Q: What does HSE06 hybrid DFT give for Cs2Cu3CoF12 (cesium copper cobalt fluoride) (space group C2/m)?
A: The size of the largest magnetic moment inside any cobalt atomic sphere is 3.15 Bohr magnetons, the size of the largest magnetic moment inside any copper atomic sphere is 1.14 Bohr magnetons and the size of the largest magnetic moment inside any fluorine atomic sphere is 0.15 Bohr magnetons.

Task: estimate the r²SCAN+rVV10 result for amorphous Ta38Al31Hf31 oxide (remark: a learned potential made the glass).
Answer: ρ 7.10 g/cm^3

Task: estimate the HSE06 hybrid DFT result for CsRb2CdBr5 (cesium rubidium cadmium bromide) (space group I4/mcm).
Answer: calculated E_g 4.14 eV

Q: What does r2SCAN meta-GGA give for Zr12AgAl3 (space group P4/mmm)?
A: The optical reflectivity R at 450 nm is 55 %, the optical reflectivity R at 550 nm is 56 %, the optical reflectivity R at 633 nm is 58 % and the optical reflectivity R at 650 nm is 59 %.

Task: estimate the r2SCAN meta-GGA result for intermetallic Nb12ZnIn3 (space group Pmmm).
Answer: imaginary dielectric function ε_2 (interband only) at 0.5 eV 141, imaginary dielectric function ε_2 (interband only) at 0.75 eV 59, imaginary dielectric function ε_2 (interband only) at 1 eV 25, imaginary dielectric function ε_2 (interband only) at 1.25 eV 30, imaginary dielectric function ε_2 (interband only) at 1.5 eV 34 and imaginary dielectric function ε_2 (interband only) at 2 eV 26

Q: What does r²SCAN+U shifted to the HSE06 gap give for InCr2VO6 (space group R3)?
A: The direct optical absorption onset E_onset at 1 μm⁻¹ is 3.26 eV, the calculated absorption threshold measured from the band-gap energy is 0.04 eV, the direct optical absorption onset E_onset at 10 μm⁻¹ is 3.84 eV, the direct absorption coefficient at 589 nm is 0.00 per μm and the ideal solar cell efficiency for a 0.5 μm thick absorber with direct absorption only is 1.5 %.

Q: What does optB86b-vdW give for Hf5ZrO6 (hafnium zirconium oxide) (space group P-6)?
A: The calculated E_g is 0.00 eV.

Task: estimate the HSE06 hybrid DFT result for Al on Hf's site next to Ba on Hf's site in monoclinic HfO2 (space group P21/c) (remark: the host may rearrange around Al_Hf–Ba_Hf(0); shallow levels aren't counted).
Answer: upper limit of the stable charge-state range 0 e

Q: What does HSE06 hybrid DFT give for the (100) facet of Rb2PbO3 (rubidium lead oxide) (space group Pnma) (9.1-Å-thick slab)?
A: The mean nearest-neighbor separation is 2.248 Å, the slab thickness d between the centres of the outermost atoms is 12.56 Å and the closest atom–atom distance is 1.923 Å.

Q: What does r²SCAN+U give for TiV3O8 (space group P1)?
A: The calculated E_g is 0.38 eV.

Q: What does DD-r²SCANH with spin-orbit coupling give for CdIn2GeN4 (space group I-4)?
A: The bandgap difference (lowest direct − fundamental, DD-r2SCANH) is 0.00 eV.

Q: What does r2SCAN meta-GGA give for Sc3Zn2AlB12 (scandium zinc aluminum boride) (space group P6/mmm)?
A: The magnetic moment is 0.00 μB/atom.

Task: estimate the r2SCAN meta-GGA result for the (10-11) facet of Ag3PdF8 (silver palladium fluoride) (space group R-3m) (terminated by 2 F over F).
Answer: work function φ 8.25 eV

Q: What does r2SCAN meta-GGA give for γ-CuMoO4?
A: The magnetic moment is 0.00 μB/atom.

Task: estimate the r²SCAN with spin–orbit coupling result for ordered CdTe0.75S0.25 (space group Pmm2) (remark: The undoped crystal's own electrons and holes change the coefficient by 10 μV/K or more up to 10¹⁸ per cm³ at 900 K, and the second set's often at heavier doping and lower temperature too. Those values hang on the gap, and on giving electrons and holes the same relaxation time. r2SCAN usually makes a gap too narrow. HSE06 gives these bands a gap of 1.15 eV).
Answer: intrinsic a-axis conductivity normalised by the relaxation time τ at 600 K 0.0015 ×10¹⁸ per Ω m s, intrinsic a-axis conductivity normalised by the relaxation time τ at 900 K 0.036 ×10¹⁸ per Ω m s, intrinsic σ/τ along b at 600 K 0.0011 ×10¹⁸ per Ω m s, intrinsic σ/τ along b at 900 K 0.027 ×10¹⁸ per Ω m s, undoped electrical conductivity over relaxation time along the c axis at 600 K 0.0012 ×10¹⁸ per Ω m s and undoped electrical conductivity over relaxation time along the c axis at 900 K 0.030 ×10¹⁸ per Ω m s

Q: What does r2SCAN meta-GGA give for Mg5ZnO6 (space group Amm2)?
A: The ΔH_f is -2.75 eV atom⁻¹.

Task: estimate the r2SCAN meta-GGA result for Ti3NbAl2N2 (space group P3m1).
Answer: ΔH_f -1.19 eV atom⁻¹

Task: estimate the GW (G0W0@PBE) result for a sheet of Pb2SeTe (remark: doubtful: differences from other cells or methods may come from unequal k-meshes, smearings or other settings).
Answer: calculated lowest direct bandgap 1.425 eV

Task: estimate the r2SCAN meta-GGA result for a self-trapped hole in cubic Ag2O (space group Pn-3m) (remark: no self-trapped carrier was found).
Answer: energy gain upon self-trapping 0.00 eV

Task: estimate the r2SCAN meta-GGA result for Ti3N2S (space group P63/mmc).
Answer: C_abs/V of a small sphere in water (400–700 nm) 31 μm²/μm³ and C_abs/V of a small sphere in water (700–1350 nm) 2.5 μm²/μm³

Q: What does r²SCAN shifted to the HSE06 gap give for KMgVO4 (potassium magnesium vanadium oxide) (space group R-3)?
A: The refractive index for 589 nm light polarised normal to the c axis is 1.79 and the c-axis refractive index at 589 nm is 1.83.

Q: What does r2SCAN meta-GGA give for ZnGa4Al4 (space group I4/mmm)?
A: The average net Bader charge per Zn atom is -0.29 e, the average net Bader charge per Ga atom is -0.43 e and the average net Bader charge per Al atom is 0.50 e.

Task: estimate the r2SCAN meta-GGA result for intermetallic VCo3Zn2 (space group Cmmm).
Answer: mean V Bader volume 9.4 Å^3, mean Co Bader volume 12.5 Å^3 and mean Zn Bader volume 11.5 Å^3

Task: estimate the r²SCAN+rVV10 with HSE06 band edges result for interstitial sodium in antifluorite Na2Se.
Answer: (+/0) donor level above the valence band 2.96 eV and (+/0) donor level below the conduction band 0.09 eV